Computed values

trigonal Sb2Te(0001) covered by tetragonal TaAs(103) / r2SCAN+rVV10 / work of separation: 0.66 J/m² / shortest distance across: 2.79 Å / contact potential: 0.50 eV
B1 CdO(100) covered by hexagonal MoP(10-10) / r2SCAN+rVV10 (remark: this method failed a lab check: work of separation) / work of separation: 1.61 J/m²
orthorhombic PdP2O6(210) covered by hexagonal PbI2(0001) [4H polytype] / r2SCAN+rVV10 / work of separation: 0.848 J/m² / shortest distance across: 2.30 Å / interface dipole: -1.86 eV
Fm-3m BaO(100) on Pm-3m CsBr(110), fit 2 / r2SCAN+rVV10 / work of separation: 0.302 J/m² / shortest distance across: 3.21 Å / interface dipole: 0.136 eV